DFT-r2SCAN run on RbAu4In6 [P-6m2] finished: bulk modulus = 64 GPa
DFT-PBEsol run on TaNbMo3 [I4mm] finished: lowest optical phonon at the zone centre (negative if imaginary) = 101.6 cm⁻¹, resistivity from phonons at 300 K (in the basal plane) = 4.855 μΩ cm, resistivity from phonons at 300 K (along c) = 6.277 μΩ cm, electron-phonon coupling constant λ = 0.296, electrons' mean free path at 300 K = 16.86 nm